LDA predicts that ZnAsS [Pmn21] has a volume of the conventional unit cell of 107.0 Å³, a number of formula units Z of 2 and a volume per atom of 17.83 Å³. PBEsol gives TlSbZr₂O₆ [Amm2] a cell volume of 286.7 Å³ and a number of formula units Z of 2. mBEEF gives Sc6SiGeC2 [Fm-3m] a volume of the conventional unit cell of 699.5 Å³ and a number of atoms in the cell of 40. r2SCAN+SOC predicts that PtAu2Cu4 [I4/mmm] has a unit cell volume of 211.5 Å³, a number of formula units Z of 2 and a volume per atom of 15.11 Å³. r2SCAN gives KLiCu2Br4 [I222] a unit cell volume of 445.5 Å³ and a number of atoms in the cell of 16. HSE06 predicts that strontium tantalum oxynitride [Ima2] has a volume of the conventional unit cell (Z = 4) of 260.6 Å³. MACE-MPA-0 (machine-learned potential) predicts that Ba₂Cu₃S₅ [Cmmm] has a unit-cell volume of 487.5 Å³ and a number of atoms in the cell of 20. r2SCAN gives HfNb2Cu [C2/m] a unit cell volume of 277.8 Å³, a number of atoms in the cell of 16 and a volume per atom of 17.36 Å³.